DFT results

1. monoclinic In2Li2S6Si (#9): HSEsol conventional cell volume 950.8 Å³, number of formula units Z 4